DFT results

AlB2-type NbB2 (P6/mmm) by r2SCAN → spread of the superconducting gap over the Fermi surface in r2SCAN, with any correction for spin-orbit coupling 50 %, London penetration depth without defects in r2SCAN, with any correction for spin-orbit coupling 31 nm, coherence length without defects in r2SCAN, with any correction for spin-orbit coupling 53 nm, product of λ and the phonons' mean square energy in r2SCAN, with any correction for spin-orbit coupling 1533 meV², logarithmic mean energy of the phonons that couple in r2SCAN, with any correction for spin-orbit coupling 30.1 meV
ordered Sc1.5Al0.5N (P6_3/mmc) by r2SCAN → spread of the superconducting gap over the Fermi surface in r2SCAN, with any correction for spin-orbit coupling 233 %, London penetration depth without defects 60.8 nm, coherence length without defects in r2SCAN, with any correction for spin-orbit coupling 433 nm, product of λ and the phonons' mean square energy in r2SCAN, with any correction for spin-orbit coupling 396 meV², logarithmic mean energy of the phonons that couple in r2SCAN, with any correction for spin-orbit coupling 19.1 meV